Computed values

IrNiAsO6 (No. 163); r2SCAN+U; magnitude of the Ni spin magnetic moment with spin-orbit coupling: 1.71 μB; magnitude of the Ir spin magnetic moment with spin-orbit coupling: 0.65 μB; spin contribution to the total magnetic moment with SOC: 0.20 μB per formula unit